Formula & Symmetry & Method & Result \\
\hline
AuPd & R-3m & r²SCAN & formation energy from the elements -0.07 eV atom⁻¹ \\
BeNaAs & P6_3/mmc & HSE06, on the structure from r2SCAN+rVV10, of the electrons alone, at long wavelengths & n (HSE06) 2.665; birefringence at the HSE06 level 0.388 \\